CuGaSeTe (I212121), T = 300 K / r2SCAN+rVV10 / phonon frequency below which 50% of the heat is carried: 33 cm⁻¹ / phonon frequency below which 90% of the heat is carried: 73 cm⁻¹